Calculated properties

Crystal; Space group; Case; Method; Remark; Threshold energy hν for an absorption coefficient of 1 per micron [eV]
CuMnO2; C2/m; -; r2SCAN+U with independent particles and r2SCAN+U's gap, where absorption reaches 1 per μm; by direct transitions alone, 0.30 eV above the indirect gap; 1.44
orthorhombic CuSbTeS; Pnma; -; r2SCAN with independent particles and HSE06's gap, where absorption reaches 1 per μm; by direct transitions alone, 0.08 eV above the indirect gap; 1.01
hexagonal IrTa3O9; P6_322; gap: HSE06, wavelength: 589, thickness: 500; r2SCAN with independent particles and HSE06's gap, where absorption reaches 1 per μm; -; 3.45
cubic CaCu3O4; Pm-3n; -; r2SCAN+U with independent particles and r2SCAN+U's gap, where absorption reaches 1 per μm; by direct transitions alone, 0.42 eV above the indirect gap; 1.25
rhombohedral Pb2HfTiO6; R3; -; r2SCAN with independent particles and HSE06's gap, where absorption reaches 1 per μm; by direct transitions alone, 0.64 eV above the indirect gap; 4.32
tetragonal CuBe2GaSe4; I-42m; -; r2SCAN with independent particles and HSE06's gap, where absorption reaches 1 per μm; by direct transitions alone, 0.10 eV above the indirect gap; 2.86
orthorhombic KAlSb4; Pnma; gap: own, wavelength: 589, thickness: 500; r2SCAN+rVV10 with independent particles and r2SCAN+rVV10's gap, where absorption reaches 1 per μm; -; 0.62
monoclinic Tl4MgNb2O8; C2/m; -; r2SCAN with independent particles and HSE06's gap, where absorption reaches 1 per μm; 0.33 eV above the gap; 3.46